* CaV(BO$_{3}$)$_{2}$ [P-1, triclinic]: r2SCAN+U √⟨u²⟩ per Cartesian component for Ca at 0 K 0.049 Å, √⟨u²⟩ per Cartesian component for V at 0 K 0.038 Å, √⟨u²⟩ per Cartesian component for B at 0 K 0.052 Å, √⟨u²⟩ per Cartesian component for O at 0 K 0.056 Å
* Pd5AuTe [P4/mmm]: DFT-r2SCAN ε$_{2}$^inter(3 eV) 11, ε$_{2}$^inter(5 eV) 4.1